DFT results

[PET-MAD (a learned potential that was trained on r²SCAN), at its own relaxed structure and not DFT's] magnesium dibromide (space group No. 164): unit-cell volume (3 atoms) = 84.27 Å³
[HSEsol] magnesium tantalum oxide (Mg2Ta2O7) (space group No. 12): unit-cell volume = 292.7 Å³, number of formula units Z = 2
[PET-OMAD-S (machine-learned potential)] Hf3Si3N8 (space group R3): unit-cell volume (hexagonal axes, Z = 3) = 485.6 Å³, volume per atom = 11.56 Å³
[PET-OMat-S+D3(BJ) (machine-learned potential)] CH6BF4N3 (space group No. 160): unit-cell volume (hexagonal axes) = 420.2 Å³, number of formula units Z = 3
[r2SCAN meta-GGA] aluminium: unit-cell volume (4 atoms) = 63.58 Å³
[DFT (PBEsol)] vanadium molybdenum silicide (V3Mo3Si2) (space group No. 155): unit-cell volume (hexagonal axes, 24 atoms) = 321.7 Å³, volume per atom = 13.40 Å³
[WC] Mo2RuAl (space group Immm): unit-cell volume = 115.3 Å³, number of atoms in the cell = 8, volume per atom = 14.41 Å³
[DFT (PBE)] alpha-manganese monoarsenide: unit-cell volume (4 atoms) = 64.14 Å³
[DFT (PBE)] zinc tin lead oxide (Zn6SnPbO2) (space group No. 225): unit-cell volume = 672.0 Å³, number of formula units Z = 4
[SCAN+rVV10] modified-fluorite ruthenia: unit-cell volume = 112.8 Å³, number of atoms in the cell = 12
[r²SCAN-L] hafnium zirconium molybdenum nitride (HfZr4MoN6) (space group No. 156): unit-cell volume = 140.0 Å³, number of formula units Z = 1
[DFT (PBEsol)] cadmium titanium tin carbide (CdTi4SnC2) (space group No. 187): unit-cell volume = 116.4 Å³, number of atoms in the cell = 8